Computed values

Within r2SCAN+rVV10, Cs2BeCrS4 (Fddd) (at 300 K) is found to have an intragrain lattice thermal conductivity along a for a grain size of 100 nm of 2.2 W m-1 K-1, an intragrain lattice thermal conductivity along b for a grain size of 100 nm of 0.62 W m-1 K-1 and a phonon thermal conductivity in the c direction inside one 100 nm grain of 0.41 W m-1 K-1.

SnSe₂ (tin diselenide) (R3̄m, no. 166) (at 600 K) was studied in r2SCAN+rVV10, where its intragrain lattice thermal conductivity along a for a grain size of 100 nm equals 3.8 W m-1 K-1, its intragrain lattice thermal conductivity along b for a grain size of 100 nm equals 3.8 W m-1 K-1 and its phonon thermal conductivity in the c direction inside one 100 nm grain equals 0.46 W m-1 K-1.

monticellite (calcium magnesium orthosilicate) (at 300 K) was studied in r2SCAN, where its intragrain lattice thermal conductivity along a for a grain size of 100 nm equals 3.5 W m-1 K-1, its intragrain lattice thermal conductivity along b for a grain size of 100 nm equals 5.5 W m-1 K-1 and its phonon thermal conductivity in the c direction inside one 100 nm grain equals 5.7 W m-1 K-1.

Within r2SCAN, Ruddlesden-Popper SrSm₂Al₂O₇ (at 300 K) is found to have an intragrain lattice thermal conductivity along a for a grain size of 100 nm of 5.8 W m-1 K-1, an intragrain lattice thermal conductivity along b for a grain size of 100 nm of 5.8 W m-1 K-1 and a phonon thermal conductivity in the c direction inside one 100 nm grain of 3.9 W m-1 K-1.